crystal, symmetry, system, method, 50% thermal conductivity accumulation frequency at 100 nm grain size [1/cm], 90% thermal conductivity accumulation frequency at 100 nm grain size [1/cm]
BaAu2P4, Fddd, calculated at 600 K, r2SCAN meta-GGA, 111, 230
CsNbO3, P21/c, at 300 K, r2SCAN meta-GGA, 56, 447